Calculated properties

Formula  Symmetry  Method  Result
RhLiO2  R-3m, rhombohedral  GGA-PBE  cell volume (hexagonal axes, 12 atoms) 145.5 Å³
1T-zirconium diselenide  P-3m1, trigonal  r2SCAN+D4  cell volume 78.18 Å³; number of formula units Z 1
Ir2NiSi2  C2/m, monoclinic  GGA-PBEsol  cell volume (Z = 2) 133.2 Å³; volume per atom 13.32 Å³
Ag2LaLiP2  P-3m1, trigonal  GGA-PBEsol  cell volume 108.3 Å³; number of formula units Z 1
Sn7C2Si5  R3m, rhombohedral  PET-OMAD-S (machine-learned potential)  cell volume (hexagonal axes) 981.9 Å³; number of formula units Z 3
CdCaO2  P4/mmm, tetragonal  r²SCAN  cell volume 53.44 Å³; number of atoms in the cell 4
chalcopyrite CuGaTe2  I-42d  GGA-PBE  cell volume 451.5 Å³; number of atoms in the cell 16; volume per atom 28.22 Å³
Al4Cu2Ni  Cmmm, orthorhombic  HSE  cell volume (14 atoms) 193.7 Å³
SiSTe  P21/c  PET-OMat-S+D3(BJ) (machine-learned potential)  cell volume (12 atoms) 336.4 Å³
Ru2SmSiN  Cmcm, orthorhombic  GGA-PBE  cell volume 304.0 Å³; number of formula units Z 4
Ga3Ir2OsTi3  P-62m, hexagonal  r²SCAN  cell volume (Z = 1) 135.3 Å³
TiZrBa2O6  P4/mmm, tetragonal  PET-OMAD-S+D3(BJ) (machine-learned potential)  cell volume 133.6 Å³; number of formula units Z 1
Mo5AlTi  Fmm2, orthorhombic  GGA-PBEsol  cell volume 427.7 Å³; number of atoms in the cell 28
ZrIn2Te3  C2/m, monoclinic  LDA  cell volume (24 atoms) 709.5 Å³; volume per atom 29.56 Å³
ZnMnWBr7  C2221  r2SCAN+U+rVV10  cell volume 1160 Å³; number of atoms in the cell 40
GaAl3Co4Ge4  I4mm, tetragonal  r²SCAN  cell volume 338.3 Å³; number of atoms in the cell 24
SnCdNa2Cl6  R3, rhombohedral  r²SCAN  cell volume (hexagonal axes, Z = 3) 787.4 Å³
ZrSn2S3Se3  P3m1  rev-vdW-DF2  cell volume (Z = 1) 220.1 Å³
SnPbCl4  P2/m, monoclinic  r2SCAN+rVV10  cell volume (Z = 1) 180.9 Å³
WZn3N4  Pmn2_1, orthorhombic  PET-OMat-S (machine-learned potential)  cell volume 201.7 Å³; number of atoms in the cell 16; volume per atom 12.61 Å³
Li2AgAl  Fm-3m  PET-OMat-S (machine-learned potential)  cell volume (Z = 4) 247.0 Å³
C26H20B2Br2N4O4  P-1, triclinic  r2SCAN+rVV10  cell volume (58 atoms) 600.3 Å³
Ni5Pt2Rh  I4/mmm, tetragonal  GGA-PBEsol  cell volume 193.5 Å³; number of formula units Z 2; volume per atom 12.09 Å³
Li2EuYO4  P21  r²SCAN  cell volume (Z = 2) 214.1 Å³; volume per atom 13.38 Å³